Simulation summary

Formula  Space group  Theory  Bulk modulus [GPa]
Co2Ni8Pd  C2/m  r²SCAN  216